First-principles data

TaW2 (I4/mmm) by r2SCAN -> unscreened Drude ħω_p 6.60 eV, minimum unscreened ħω_p over polarizations 6.13 eV, plasmonic quality factor −ε_1/ε_2 at 633 nm 0.06, opaque-surface solar absorptance α_sol 38 %, light transmittance τ_v of a 10 nm layer 21 %, width of the hyperbolic region 0.00 eV
amorphous Zn69Hf26Si5 oxide by r²SCAN+rVV10 (remark: a learned potential made the glass) -> ion-clamped dielectric constant 3.98, total static dielectric constant 15.9
tetragonal LaNi2GeP (I4mm) by r2SCAN -> ρ × λ (worst axis) 15.5 ×10⁻¹⁶ Ω m²
monoclinic Cd2HgS2Te (Cm) by PET-OMat-S (machine-learned potential) -> enthalpy of formation -0.41 eV atom⁻¹